PBE run on CuInBr₄ (space group I4̄, #82) finished: energy relative to the most stable decomposition products = -12 meV per atom
evGW0 from r2SCAN run on LiIrS₂ (space group P3̄m1, #164) finished: minimum vertical QP gap in eigenvalue-only self-consistent GW with fixed W (evGW0) = 2.26 eV
PBEsol run on GaIn₂As₂Sb (space group I4̄m2, #119) (remark: without LO-TO splitting) finished: highest phonon wavenumber at q = 0 (without LO–TO splitting) = 228 cm⁻¹
PBEsol run on Sr2Pt (space group R-3m), wavelength: 633, thickness: 10 finished: metric chroma (C*) = 17, flat-surface solar absorptance = 51 %, light transmittance τv for a 10-nm-thick layer = 56 %, spectral width of the hyperbolic region = 0.00 eV